Simulation summary

C13H8ClF2NO (P-1) | r2SCAN+rVV10 | energy of formation -0.26 eV/atom
Cu4P3Se4 (P-1) | DFT-r2SCAN | elastic constant (C44) 29.4 GPa | elastic constant (C55) 23.1 GPa | elastic constant (C66) 18.0 GPa | elastic constant (C14) -2.2 GPa | elastic constant (C15) -8.8 GPa | elastic constant (C16) 4.8 GPa
Ti7TaN8 (Fm-3m), dilute Zr solute | DFT-r2SCAN (remark: it replaces Ta; with a chemical potential of -1.56 eV for the replaced atom) | heat of solution from its element -2.70 eV
double perovskite Ba2TmSbO6 | DFT-r2SCAN | electrons per atom (filled shells, Sb 5p) 1.1 | band centre from the valence band top (filled shells, Sb 5p) -4.08 eV | electrons per atom (filled shells, O 2p) 5.1 | band centre from the valence band top (filled shells, O 2p) -1.69 eV
Cs3PtO4 (I4/mmm) | DFT-r2SCAN | distance to the next valence band of its spin 0.14 eV
Au3Cd (I4/mmm), under uniaxial strain of -1% in the [110] direction | DFT (LDA) | density of states within about 0.2 eV of the Fermi level 0.298 states/eV per atom | mean Fermi velocity 12.72 10⁵ m/s | energy relative to the unstrained cell 0.759 meV/atom | uniaxial stress, positive in tension -1.469 GPa
β-CuSCN (P63mc), Si incorporated on the S sublattice | r2SCAN, against HSE06's band edges | defect's donor level, below the conduction-band bottom 2.62 eV | defect's acceptor level, above the valence-band top 1.61 eV | defect's deepest level, from the nearer band edge 1.59 eV
CdSTe (Te fraction 0.5) (P63mc), random alloy | DFT-HSE06 | theoretical band gap 1.51 eV
Ag3Zn4Ga2 (P3m1) | DFT-r2SCAN | interband ε2 (3 eV) 8.0 | interband ε2 (5 eV) 2.5
InSb (100)/ZnSb2O6 (100) stack | r2SCAN+rVV10 | work of separation 1.20 J/m² | shortest distance across 1.94 Å | interface dipole -2.25 eV
Mg2NiO3 (C2/m), (131) surface, ending in Mg2NiO3 over Mg2NiO3, from the bulk band edges | r2SCAN+U | surface electron affinity 1.02 eV
WMoS4 (P-3m1), W vacancy, defect formation energy minimized over growth conditions | r2SCAN+rVV10 with HSE06 band edges | formation energy with Fermi level at valence band top (charge 0) 4.08 eV | formation energy with Fermi level at valence band top (charge -1) 4.47 eV | formation energy with Fermi level at valence band top (charge -2) 5.17 eV
O0.625Al0.25Hf0.125 glass, N incorporated on the O site, avg. over sites | DFT-HSE06 (remark: this method failed its lab check; a learned potential made the glass) | transition level above valence band (+1/0) 1.67 eV | transition level below conduction band (+1/0) 4.06 eV | transition level above valence band (0/-1) 2.13 eV | transition level below conduction band (0/-1) 3.60 eV | transition level above valence band (+1/-1) 1.90 eV | transition level below conduction band (+1/-1) 3.83 eV
YSc3Ag4 (P4/mmm) | DFT-r2SCAN | field gradient Vzz (Y) -3.45 ×10²¹ V/m² | field gradient's asymmetry (Y) 0.00
Ta6Mn5Fe (Immm) | DFT-r2SCAN | resistivity times mean free path along worst axis 21.6 ×10⁻¹⁶ Ω m²
NbCu2Zn (P4/mmm) | DFT-r2SCAN | mean Bader charge (Nb) 0.68 e | mean Bader charge (Cu) -0.41 e | mean Bader charge (Zn) 0.14 e